DFT results

[DFT (r2SCAN)] La2NiSb (Pnma), +1% uniaxial strain along [001]: longest distance from La to its first shell of neighbours = 2.994 Å, mean transverse strain = -0.289 %